{"compound": "Lu4O12Zr3", "space_group": "P-1, #2", "method": "HSE06", "electronic contribution to the dielectric constant": 4.01, "refractive index n": 2.00, "birefringence": 0.048, "sub-bandgap reflectance": 0.112, "electronic polarisability [Å³ per formula unit]": 28.9}
{"compound": "B2BaMnO5", "space_group": "P21/c, #14", "method": "HSE06", "electronic contribution to the dielectric constant": 2.91, "refractive index n": 1.70, "birefringence": 0.047, "sub-bandgap reflectance": 0.068, "electronic polarisability [Å³ per formula unit]": 10.9}
{"compound": "RbGa3", "space_group": "I-4m2", "method": "r²SCAN", "electronic contribution to the dielectric constant": 25.7, "phonon contribution to the static permittivity": 3.13, "refractive index n": 5.07, "birefringence": 0.814, "sub-bandgap reflectance": 0.449, "electronic polarisability [Å³ per formula unit]": 21.0}
{"compound": "Au2CaF12", "space_group": "C2, #5", "method": "r²SCAN and r²SCAN+rVV10", "electronic contribution to the dielectric constant": 2.63, "phonon contribution to the static permittivity": 1.42, "refractive index n": 1.62, "birefringence": 0.014, "sub-bandgap reflectance": 0.056, "electronic polarisability [Å³ per formula unit]": 17.6}
{"compound": "sodium diselenide (Na2Se2)", "space_group": "P63/mmc, #194", "method": "r²SCAN and r²SCAN+rVV10", "electronic contribution to the dielectric constant": 5.06, "phonon contribution to the static permittivity": 2.90, "refractive index n": 2.25, "birefringence": 0.531, "sub-bandgap reflectance": 0.148, "electronic polarisability [Å³ per formula unit]": 13.6}
{"compound": "dicesium uranyl tetrachloride (Cs2UO2Cl4)", "space_group": "C2/m, #12", "method": "HSE06", "electronic contribution to the dielectric constant": 2.77, "refractive index n": 1.66, "birefringence": 0.088, "sub-bandgap reflectance": 0.062, "electronic polarisability [Å³ per formula unit]": 22.6, "lab value": "refractive index = 1.614 (at 589 nm, least principal value)"}
{"compound": "C6H8BKN4", "space_group": "Cmc21, #36", "method": "HSE06", "electronic contribution to the dielectric constant": 2.53, "refractive index n": 1.59, "birefringence": 0.059, "sub-bandgap reflectance": 0.052, "electronic polarisability [Å³ per formula unit]": 16.8}
{"compound": "Ca2O7Si2Zn", "space_group": "P-421m, #113", "method": "HSE06", "electronic contribution to the dielectric constant": 2.77, "refractive index n": 1.66, "birefringence": 0.008, "sub-bandgap reflectance": 0.062, "electronic polarisability [Å³ per formula unit]": 13.5, "lab value": "refractive index = 1.6718 (hardystonite, at 589 nm, in the basal plane)"}
{"compound": "AgCd2F5", "space_group": "Cmcm, #63", "method": "r²SCAN0", "electronic contribution to the dielectric constant": 2.28, "lowest optical phonon frequency at Γ [cm^-1]": -24, "highest optical phonon frequency for q → 0 including the nonanalytic term [cm^-1]": 466}
{"compound": "cobalt phosphosulfide (CoPS)", "space_group": "Pca21, #29", "method": "HSE06", "electronic contribution to the dielectric constant": 13.3, "refractive index n": 3.65, "birefringence": 0.048, "sub-bandgap reflectance": 0.325, "electronic polarisability [Å³ per formula unit]": 7.58}
{"compound": "MgSc(CN2)N", "space_group": "R3m", "method": "r²SCAN", "electronic contribution to the dielectric constant": 4.84, "lowest optical phonon frequency at Γ [cm^-1]": 146, "highest optical phonon frequency for q → 0 including the nonanalytic term [cm^-1]": 2284}
{"compound": "Ba2FeO6U", "space_group": "Fm-3m, #225", "method": "r²SCAN+U and HSE06", "electronic contribution to the dielectric constant": 4.63, "phonon contribution to the static permittivity": 20.8, "refractive index n": 2.15, "birefringence": 0.000, "sub-bandgap reflectance": 0.133, "electronic polarisability [Å³ per formula unit]": 19.2}
{"compound": "MgO8Ru2", "space_group": "P1, #1", "method": "HSE06", "electronic contribution to the dielectric constant": 6.72, "refractive index n": 2.59, "birefringence": 1.593, "sub-bandgap reflectance": 0.196, "electronic polarisability [Å³ per formula unit]": 28.0}
{"compound": "cubic perovskite lithium barium fluoride", "method": "PBE0", "electronic contribution to the dielectric constant": 2.43}
{"compound": "Mn2Fe(CN)6", "space_group": "P-31m", "method": "HSE06", "electronic contribution to the dielectric constant": 3.55, "refractive index n": 1.88, "birefringence": 0.148, "sub-bandgap reflectance": 0.094, "electronic polarisability [Å³ per formula unit]": 21.8}
{"compound": "MgNiPdF6", "space_group": "P42nm", "method": "r²SCAN+U and HSE06", "electronic contribution to the dielectric constant": 2.46, "phonon contribution to the static permittivity": 2.79, "refractive index n": 1.57, "birefringence": 0.043, "sub-bandgap reflectance": 0.049, "electronic polarisability [Å³ per formula unit]": 8.44}
{"compound": "Cu2GaAlSe2S2", "space_group": "C2", "method": "r²SCAN", "electronic contribution to the dielectric constant": 7.32, "phonon contribution to the static permittivity": 2.18, "refractive index n": 2.71, "birefringence": 0.006, "sub-bandgap reflectance": 0.212, "electronic polarisability [Å³ per formula unit]": 25.9}
{"compound": "Cs2F6Nb", "space_group": "C2/m, #12", "method": "HSE06", "electronic contribution to the dielectric constant": 2.27, "refractive index n": 1.51, "birefringence": 0.026, "sub-bandgap reflectance": 0.041, "electronic polarisability [Å³ per formula unit]": 12.3}
{"compound": "Cu3S3Y", "space_group": "R-3, #148", "method": "HSE06", "electronic contribution to the dielectric constant": 7.46, "refractive index n": 2.73, "birefringence": 0.148, "sub-bandgap reflectance": 0.215, "electronic polarisability [Å³ per formula unit]": 19.9}
{"compound": "La2S6ScY", "space_group": "P21/c, #14", "method": "HSE06", "electronic contribution to the dielectric constant": 6.19, "refractive index n": 2.49, "birefringence": 0.056, "sub-bandgap reflectance": 0.182, "electronic polarisability [Å³ per formula unit]": 36.5}
{"compound": "GdPS", "space_group": "Pnma", "method": "r²SCAN and PBEsol", "electronic contribution to the dielectric constant": 12.9, "phonon contribution to the static permittivity": 7.07, "refractive index n": 3.59, "birefringence": 0.335, "sub-bandgap reflectance": 0.319, "electronic polarisability [Å³ per formula unit]": 11.8}
{"compound": "Cd2Ru(CN)6", "space_group": "P-31m", "method": "HSE06", "electronic contribution to the dielectric constant": 3.44, "refractive index n": 1.85, "birefringence": 0.125, "sub-bandgap reflectance": 0.090, "electronic polarisability [Å³ per formula unit]": 24.8}
{"compound": "F2Ga2O4Si", "space_group": "Pnma, #62", "method": "HSE06", "electronic contribution to the dielectric constant": 2.85, "refractive index n": 1.69, "birefringence": 0.031, "sub-bandgap reflectance": 0.066, "electronic polarisability [Å³ per formula unit]": 8.44}
{"compound": "BaBi2O4", "space_group": "C2/m", "method": "HSE06", "electronic contribution to the dielectric constant": 4.46, "refractive index n": 2.11, "birefringence": 0.192, "sub-bandgap reflectance": 0.128, "electronic polarisability [Å³ per formula unit]": 16.9}